Simulation summary

formula, space group, method, result
BeGa2Se4, I-4, r²SCAN+rVV10, unit cell volume 309.3 Å³; number of atoms in the cell 14
S7 Se1 Sn2 Ti2, Cm, PBE+D3(BJ), unit cell volume 498.8 Å³; number of formula units Z 2
L12 TiRh3, -, r2SCAN meta-GGA, unit cell volume 55.76 Å³; number of formula units Z 1
titanium gallium germanide (Ti4GaGe), P-6, r2SCAN meta-GGA, unit cell volume (Z = 3) 295.9 Å³
calcium zinc germanide (Ca2ZnGe), Fmmm, DFT (PBE), unit cell volume 760.3 Å³; number of atoms in the cell 32
cesium gold arsenide (CsAuAs), Cmce, r2SCAN meta-GGA, unit cell volume 894.2 Å³; number of atoms in the cell 24
ordered ZnSe0.25Te0.75, R3m, PBEsol+U, "unit cell volume (hexagonal axes, 24 atoms) 642.5 Å³"
strontium zirconium tin oxide (Sr2ZrSnO6), Fm-3m, SevenNet-0 (machine-learned potential), unit cell volume 573.1 Å³; number of atoms in the cell 40
magnesium lead tin sulfide (MgPb3SnS5), R3m, DFT-LDA, unit cell volume (hexagonal axes) 685.6 Å³; number of formula units Z 3
zirconium tin oxide (ZrSnO4), Cmmm, AM05, unit cell volume 151.0 Å³; number of formula units Z 2; volume per atom 12.58 Å³
Zr2PtNi3Si4, P-4m2, r2SCAN meta-GGA, unit cell volume 141.1 Å³; number of formula units Z 1
HfTa3O8, C2/m, DFT (PBE), unit cell volume (24 atoms) 293.2 Å³; volume per atom 12.22 Å³
As3 Ga6 N1 P2, P3m1, GFN1-xTB (tight binding), unit cell volume 259.6 Å³; number of atoms in the cell 12
intermetallic Au3Ag6In2, C2/m, DFT (PBEsol), unit cell volume 384.7 Å³; number of atoms in the cell 22
calcium chloride (CaCl2), R-3m, DFT-LDA, unit cell volume (hexagonal axes) 453.6 Å³; number of formula units Z 6
cesium calcium hydride (Cs2CaH4), I4/mmm, r2SCAN meta-GGA, unit cell volume (14 atoms) 327.3 Å³; volume per atom 23.38 Å³
I2 Pb3 S2, C2/m, PET-OMat-S (machine-learned potential), unit cell volume (Z = 2) 512.8 Å³
Br6 Ca1 In1 Na1 Sr1, R3, HSE06 hybrid DFT, "unit cell volume (hexagonal axes, 30 atoms) 1071 Å³"
Cd5 S3 Te2, I-4m2, Stillinger-Weber (force field), unit cell volume 564.3 Å³; number of formula units Z 2
KVN2, Cmce, r²SCAN+rVV10, unit cell volume 535.0 Å³; number of formula units Z 8
gallium phosphide (GaP), P42/mnm, DFT (PBEsol), unit cell volume (8 atoms) 169.8 Å³
gadolinium molybdenum oxide (GdMoO3), Pnma, r2SCAN meta-GGA, unit cell volume 248.6 Å³; number of formula units Z 4
alpha-CaF2, -, RPBE, unit cell volume (Z = 4) 177.7 Å³
palladium selenide (Pd2Se), Pnma, r²SCAN+rVV10, unit cell volume 392.6 Å³; number of atoms in the cell 24